Computed values

At the r2SCAN level, orthorhombic CaLaPtAu [Amm2] shows an energy above the convex hull of 28 meV atom⁻¹, a cohesive energy of 4.81 eV per atom, a DOS at the Fermi level of 0.63 per eV per atom, a band-structure Sommerfeld coefficient γ_band of 5.96 mJ/(mol K²), a theoretical density of 9.39 g cm⁻³ and a formation energy per atom including spin-orbit coupling of -1.019 eV per atom.

At the r2SCAN level, tetragonal MgZnGa2 [P4/mmm] shows an energy above the convex hull of 81 meV atom⁻¹, a cohesive energy of 2.26 eV per atom, a DOS at the Fermi level of 0.31 per eV per atom, a band-structure Sommerfeld coefficient γ_band of 2.88 mJ/(mol K²) and a theoretical density of 5.63 g cm⁻³.